DFT results

* ordered MgW0.5Mo0.5O3 (P21/c): r²SCAN+U N_V (300 K) 1.8e+20 per cm³, energy offset ΔE to the next same-spin valence band 0.00 eV, energy distance to the opposite-spin VBM 2.27 eV